| crystal | space group | functional | result |
|---|---|---|---|
| IrCuAl2 intermetallic | Cmme, no. 67 | DFT-r2SCAN | field gradient Vzz (Cu) -1.65 ×10²¹ V/m²; field gradient's asymmetry (Cu) 0.96; quadrupole coupling size (Cu) 8.79 MHz; highest NQR line (Cu) 5.02 MHz |
| Sr3Pd7In2 | R-3m | DFT-r2SCAN | unscreened plasma energy of free electrons 3.57 eV; least unscreened plasma energy over polarisations 2.93 eV; lowest plasmon 7.62 eV; plasmonic quality −ε1/ε2 at 633 nm 0.19; sunlight absorbed by an opaque piece 40 %; daylight through a 10 nm film 29 % |
| Cd3Te2Se | Cc, no. 9 | HSE06 + SOC | undoped conductivity over relaxation time (best conducting, 900 K) 0.0022 ×10¹⁸ per Ω m s; undoped conductivity over relaxation time (second, 900 K) 0.0021 ×10¹⁸ per Ω m s; undoped conductivity over relaxation time (third, 900 K) 0.0021 ×10¹⁸ per Ω m s |
| ThTe2I2 | C2/m, no. 12 | DFT-HSE06 | calculated band gap 1.4 eV |